Formula & Space group & Functional & Result \\
\hline
RbSb2Se4 & P-1, No. 2 & r2SCAN+rVV10 & unit-cell volume (14 atoms) 418.3 Å³ \\
chondrodite Mg5Si2O8F2 & - & r2SCAN+rVV10 & unit-cell volume 352.2 Å³; number of formula units Z 2 \\